Simulation summary

Calculations on CaSiTeO₆ (space group P312, #149) with Boltzmann equation in the hybrid HSE06 yield a share of the lattice thermal conductivity that is tunnelling between modes at 300 K by the Boltzmann equation in HSE06 of 1.15 %, a ratio of the best direction's lattice thermal conductivity to the worst's at 300 K by the Boltzmann equation in HSE06 of 2.98, a lattice thermal conductivity in its worst direction at 300 K by the Boltzmann equation in HSE06 of 5.96 W/(m K), a mean width of the phonons, as a share of their frequency, in HSE06 at 300 K of 0.9 % and a mean lattice thermal conductivity in HSE06 at 300 K of 13.83 W/(m K).
With Boltzmann equation in the hybrid HSE06, we obtain for the thallium silver cadmium selenide TlAgCd₂Se₄ (space group Cm, #8) a share of the lattice thermal conductivity that is tunnelling between modes at 300 K by the Boltzmann equation in HSE06 of 5.89 % and a mean width of the phonons, as a share of their frequency, in HSE06 at 300 K of 3.8 %.
With Boltzmann equation in the hybrid HSE06, we obtain for NaInSn2 (space group P212121) a share of the lattice thermal conductivity that is tunnelling between modes at 300 K by the Boltzmann equation in HSE06 of 14.97 %, a ratio of the best direction's lattice thermal conductivity to the worst's at 300 K by the Boltzmann equation in HSE06 of 1.39, a lattice thermal conductivity in its worst direction at 300 K by the Boltzmann equation in HSE06 of 0.77 W/(m K), a mean width of the phonons, as a share of their frequency, at 300 K by the Boltzmann equation in HSE06 of 4.08 % and a mean lattice thermal conductivity in HSE06 at 300 K of 0.895 W/(m K).
Calculations on the zinc aluminum oxide ZnAl₁₀O₁₆ (space group R3m, #160) with Boltzmann equation in the hybrid HSE06 yield a share of the lattice thermal conductivity that is tunnelling between modes at 300 K by the Boltzmann equation in HSE06 of 6.55 %, a ratio of the best direction's lattice thermal conductivity to the worst's at 300 K by the Boltzmann equation in HSE06 of 1.01, a lattice thermal conductivity in its worst direction at 300 K by the Boltzmann equation in HSE06 of 21.46 W/(m K), a mean width of the phonons, as a share of their frequency, at 300 K by the Boltzmann equation in HSE06 of 0.81 %, a mean lattice thermal conductivity at 300 K by the Boltzmann equation in HSE06 of 21.59 W/(m K) and a mean lattice thermal conductivity in HSE06 at 300 K in grains of 20 nm of 5.3 W/(m K).
With Boltzmann equation in the hybrid HSE06, we obtain for the silver zinc gallium sulfide AgZn₂GaS₄ (space group I4̄2m, #121) a share of the lattice thermal conductivity that is tunnelling between modes at 300 K by the Boltzmann equation in HSE06 of 1.87 %, a ratio of the best direction's lattice thermal conductivity to the worst's at 300 K by the Boltzmann equation in HSE06 of 1.11, a lattice thermal conductivity in its worst direction at 300 K by the Boltzmann equation in HSE06 of 5.31 W/(m K), a mean width of the phonons, as a share of their frequency, at 300 K by the Boltzmann equation in HSE06 of 1.75 % and a mean lattice thermal conductivity in HSE06 at 300 K of 5.69 W/(m K).